DFT results

Crystal & Symmetry & Functional & Result \\
\hline
B1 InN & - & vdW-DF3-opt2 & cell volume V (Z = 4) 102.0 Å³; volume per atom 12.75 Å³ \\
InTe & I4/mcm, #140 & r²SCAN & volume of the conventional unit cell 533.3 Å³; number of atoms in the cell 16; volume per atom 33.33 Å³ \\